{"compound": "ZnAl10O16", "space_group": "R3m", "method": "BSE on r²SCAN", "O K-edge XLD [Mb]": 0.98, "E_CBM − E_peak for the first O K-edge XANES peak (BSE) [eV]": -0.3}